DFT results

SevenNet-0 (machine-learned potential) run on Fe2CoB2 [P4/mbm, no. 127] (remark: doubtful: it relaxed to a cell whose proportions differ from the given one's by over 8%) finished: atomic volume = 9 Å³ per atom
r2SCAN run on ScFeAl [Amm2, no. 38] finished: 3d-projected electron count per Sc site in the occupied bands = 1.9, occupied Sc 3d band centre relative to EF = -1.58 eV, 3d-projected electron count per Fe site in the occupied bands = 6.8, occupied Fe 3d band centre relative to EF = -2.24 eV, 3p-projected electron count per Al site in the occupied bands = 2.6, occupied Al 3p band centre relative to EF = -2.93 eV
r2SCAN run on PtPb2 [I4/mcm, no. 140] finished: ρλ along the worst axis = 20.2 ×10⁻¹⁶ Ω m²
r2SCAN+rVV10 with HSE06 band edges run on F-43m BAs(110) on P21/m ZrSe3(001) finished: valence band offset of BAs with respect to ZrSe3 = 0.38 eV, conduction band offset of BAs with respect to ZrSe3 = 1.19 eV
r2SCAN+rVV10 with HSE06 band edges run on CsKZrS3 [C2/c, no. 15], K-on-Zr antisite, at the chemical potential limit most favorable to the defect (remark: further charges may be stable) finished: defect formation energy ΔHD,q (q = +3, EF = EV) = -1.50 eV, defect formation energy ΔHD,q (q = +2, EF = EV) = -0.54 eV, defect formation energy ΔHD,q (q = +1, EF = EV) = 0.07 eV, defect formation energy ΔHD,q (q = 0, EF = EV) = 1.50 eV, defect formation energy ΔHD,q (q = -1, EF = EV) = 2.57 eV
r2SCAN run on Cm2GeMoO8 [I-4, no. 82] finished: mean atomic basin volume of curium from Bader analysis = 16.2 Å3, mean Ge Bader volume = 7.4 Å3, mean Mo Bader volume = 9.5 Å3, mean O Bader volume = 13.1 Å3
BEEF-vdW run on C15 NbCo2 [Fd-3m, no. 227] finished: net spin moment = 0.2 μB/atom
r2SCAN run on SrRh5P2 [Immm] finished: incompressibility = 166 GPa
r2SCAN run on MnCuAl [Imma, no. 74] finished: net spin moment = 0.0 μB/atom
r2SCAN+U+rVV10 run on AgCu2PuCl8 [P-1, no. 2] finished: enthalpy of formation = -1.2 eV atom⁻¹
r2SCAN run on ScZr2Ga9 [P4/mmm, no. 123] (remark: metallic, and in good metals electrons carry most of the heat) finished: ratio of bulk to shear moduli (K/G) = 2.67, longitudinal sound velocity = 4.58 km/s, shear wave velocity = 2.29 km/s, vm = 2.57 km/s, θD = 297 K, minimum lattice contribution to the thermal conductivity = 0.77 W/(m K)
r2SCAN run on In2Al3N5 [Pna2_1, no. 33] finished: calculated band gap = 2.4 eV
r2SCAN + spin-orbit coupling run on MgZnS2 [Cm, no. 8], mobile holes (h⁺) finished: absolute Seebeck coefficient S(T = 900 K) at doping level N = 1e+18 cm⁻³ = 781 μV/K, absolute Seebeck coefficient S(T = 900 K) at doping level N = 1e+19 cm⁻³ = 583 μV/K, absolute Seebeck coefficient S(T = 900 K) at doping level N = 1e+20 cm⁻³ = 386 μV/K, absolute Seebeck coefficient S(T = 900 K) at doping level N = 1e+21 cm⁻³ = 194 μV/K
r2SCAN+rVV10 run on SrCaTeSe [R3m, no. 160] finished: mean onsite force constant of the strontium atoms = 75 N/m, mean onsite force constant of the calcium atoms = 66 N/m, mean onsite force constant of the tellurium atoms = 80 N/m, mean onsite force constant of the selenium atoms = 70 N/m
PBEsol run on Ta3WRu2 (101) surface [P4/mmm, no. 123], 12.0 Å slab finished: electronic density of states near the Fermi level (within about 0.2 eV) = 0.837 states/eV per atom
r2SCAN run on Mn5SiB2 [I4/mcm, no. 140], Mn 2p photoelectron line, reference: ferromagnetic MnP, in space group 62 finished: Fermi-level-referenced binding energy (BE) = 638.41 eV, core-level ΔEb = -0.29 eV, initial-state shift = -0.36 eV, final-state contribution to the core-level shift = 0.07 eV